{"formula": "BaCaGe", "sg": "Pnma, #62", "xc": "r2SCAN", "vibrational frequency with the highest IR intensity [cm^-1]": 79, "integrated molar absorption coefficient of the strongest IR band [km/mol]": 192, "total intensity of the IR-active modes [km/mol]": 1009, "ω_LO,max [cm^-1]": 193}
{"formula": "Ca3ZnAl3Ge2", "sg": "P-62m", "xc": "HISS+SOC", "mean density of states in a window of roughly ±0.2 eV centred on E_F [states/eV per atom]": 0.247}
{"formula": "In₀.₉₃₇₅Ga₀.₀₆₂₅P/In₀.₆₈₇₅Al₀.₃₁₂₅As interface, (001) orientation, at the in-plane lattice constant of InP", "xc": "HSE06+SOC", "conduction-band edge of In₀.₆₈₇₅Al₀.₃₁₂₅As above that of In₀.₉₃₇₅Ga₀.₀₆₂₅P [eV]": -0.038, "valence-band edge of In₀.₉₃₇₅Ga₀.₀₆₂₅P above that of In₀.₆₈₇₅Al₀.₃₁₂₅As [eV]": -0.324, "calculated band gap E_g of In₀.₉₃₇₅Ga₀.₀₆₂₅P [eV]": 1.365, "calculated band gap E_g of In₀.₆₈₇₅Al₀.₃₁₂₅As [eV]": 1.003}
{"formula": "LaMg3As3", "sg": "Pnma", "xc": "r2SCAN", "La 5d orbital occupancy per atom": 1.8, "La 4f orbital occupancy per atom": 0.2, "La 4f-band center vs. VBM (occupied states) [eV]": -1.24, "As 4s orbital occupancy per atom": 1.7, "As 4s-band center vs. VBM (occupied states) [eV]": -10.12, "As 4p orbital occupancy per atom": 4.6}